[MS-PBEl] Ti2PtAu in P4/mmm: cell volume V = 62.74 Å³, number of atoms in the cell = 4, volume per atom = 15.69 Å³
[r2SCAN+rVV10] YOBr in P4/nmm: volume of the conventional unit cell = 120.7 Å³, number of atoms in the cell = 6
[SOGGA] Ba2Ca2SbBiS in I4mm: cell volume V (14 atoms) = 481.3 Å³, volume per atom = 34.38 Å³
[r2SCAN+rVV10] NaMg2PCl2 in R-3m: unit cell volume (hexagonal axes) = 415.8 Å³, number of formula units Z = 3
[HSEsol+SOC] CsRbO2Cl in Cm: volume of the conventional unit cell (Z = 2) = 284.8 Å³
[DFT-r2SCAN] YIrGe in P-62m: cell volume = 165.3 Å³, number of formula units Z = 3
[r2SCAN+rVV10] La3Ni4 in Cmcm: conventional cell volume = 551.3 Å³, number of formula units Z = 4
[DFT-r2SCAN] Ti5Ni3 in P4/mmm: unit-cell volume = 113.9 Å³, number of formula units Z = 1